DFT results

SrIn₂Se₄ (I422) by r2SCAN+rVV10 shifted to the HSE06 gap → refractive index at 589 nm (across c) 2.65, refractive index at 589 nm (along c) 2.95
K4Np3PuS8 (R-3m) by r2SCAN+rVV10 shifted to the HSE06 gap → refractive index at 589 nm (across c) 2.53, refractive index at 589 nm (along c) 2.25
CsCeNiS3 (Cmcm) by r2SCAN+rVV10 shifted to the HSE06 gap → refractive index at 589 nm (along a) 3.30, refractive index at 589 nm (along b) 2.47, refractive index at 589 nm (along c) 3.14
CdSbP (C2) by r2SCAN+rVV10 shifted to the HSE06 gap → refractive index at 589 nm (along b) 4.70, refractive index at 589 nm (nearly perpendicular to the bc plane) 5.07, refractive index at 589 nm (at 5° from c) 5.95
NaVO(AsO₄) (P2₁/c) by r2SCAN+U shifted to the HSE06 gap → refractive index at 589 nm (nearly perpendicular to the bc plane) 1.84, refractive index at 589 nm (along b) 1.88, refractive index at 589 nm (at 4° from c) 2.09
Ba2ZnSbO6 (R-3m) by r2SCAN shifted to the HSE06 gap → refractive index at 589 nm (across c) 1.90, refractive index at 589 nm (along c) 1.51
Sr₂CaAl₂P₄ (C2/m) by r2SCAN shifted to the HSE06 gap → refractive index at 589 nm (along b) 3.09, refractive index at 589 nm (at 29° from a) 3.12, refractive index at 589 nm (at 49° from c) 3.41
Cs2RbBiCl6 (P21/c) by r2SCAN+rVV10 shifted to the HSE06 gap → refractive index at 589 nm (at 21° from a) 1.78, refractive index at 589 nm (at 13° from c) 1.78, refractive index at 589 nm (along b) 1.79
potassium pentafluoromanganate(III) (C2/c) by r2SCAN+U shifted to the HSE06 gap → refractive index at 589 nm (along c) 1.41, refractive index at 589 nm (along b) 1.47, refractive index at 589 nm (perpendicular to the bc plane) 1.48; vs measured: K2MnF5 (phase not stated): refractive index 1.407 (at 620 nm, least principal value), refractive index 1.436 (at 589 nm, middle principal value)
Th₃PuO₈ (R3̄m) by r2SCAN shifted to the HSE06 gap → refractive index at 589 nm (across c) 2.19, refractive index at 589 nm (along c) 2.12
NBrCl (P1̄) by r2SCAN+rVV10 shifted to the HSE06 gap → refractive index at 589 nm (at 26° from a) 1.54, refractive index at 589 nm (nearly perpendicular to the ac plane) 2.09, refractive index at 589 nm (at 33° from c) 2.56
Rb₄Cl₃F (Cmmm) by r2SCAN+rVV10 shifted to the HSE06 gap → refractive index at 589 nm (along a) 1.55, refractive index at 589 nm (along b) 1.54, refractive index at 589 nm (along c) 1.54
CdAuO₂ (P1̄) by r2SCAN shifted to the HSE06 gap → refractive index at 589 nm (at 38° from a) 2.33, refractive index at 589 nm (at 50° from b) 2.69, refractive index at 589 nm (at 11° from c) 2.75
K₂SrHfTe₄ (P2/m) by r2SCAN+rVV10 shifted to the HSE06 gap → refractive index at 589 nm (at 37° from c) 2.79, refractive index at 589 nm (along b) 3.08, refractive index at 589 nm (at 20° from a) 3.36
ZnPdScO₄ (C2/c) by r2SCAN shifted to the HSE06 gap → refractive index at 589 nm (along b) 2.57, refractive index at 589 nm (along a) 2.70, refractive index at 589 nm (perpendicular to the ab plane) 3.09
Sr₂PtNpO₆ (C2/m) by r2SCAN shifted to the HSE06 gap → refractive index at 589 nm (perpendicular to the bc plane) 2.20, refractive index at 589 nm (along c) 2.51, refractive index at 589 nm (along b) 2.55
Mg₂PSe (Cmmm) by r2SCAN shifted to the HSE06 gap → refractive index at 589 nm (along a) 2.88, refractive index at 589 nm (along b) 2.82, refractive index at 589 nm (along c) 2.73
Pb(OH)2 (Cm) by r2SCAN shifted to the HSE06 gap → refractive index at 589 nm (at 6° from c) 2.11, refractive index at 589 nm (nearly perpendicular to the bc plane) 2.12, refractive index at 589 nm (along b) 2.15; vs measured: Pb(OH)2 (orthorhombic, Pca21): refractive index 2.229 (at 589 nm)
RbNbCl6 (R-3) by r2SCAN+rVV10 shifted to the HSE06 gap → refractive index at 589 nm (across c) 2.16, refractive index at 589 nm (along c) 2.15
C13H11ClO3S (P-1) by r2SCAN+rVV10 shifted to the HSE06 gap → refractive index at 589 nm (at 49° from a) 1.63, refractive index at 589 nm (at 40° from b) 1.86, refractive index at 589 nm (at 28° from c) 1.93
Ag6Si2O7 (P2/c) by r2SCAN shifted to the HSE06 gap → refractive index at 589 nm (at 26° from c) 2.31, refractive index at 589 nm (at 51° from a) 2.38, refractive index at 589 nm (along b) 2.40
Fr₂(HF₂)F₂ (P4/mmm) by r2SCAN shifted to the HSE06 gap → refractive index at 589 nm (across c) 1.46, refractive index at 589 nm (along c) 1.67
MgHgTe2 (P-4m2) by r2SCAN+rVV10 shifted to the HSE06 gap → refractive index at 589 nm (across c) 3.22, refractive index at 589 nm (along c) 3.19
KMnFeCl₆ (P312) by r2SCAN+U+rVV10 shifted to the HSE06 gap → refractive index at 589 nm (across c) 1.99, refractive index at 589 nm (along c) 1.85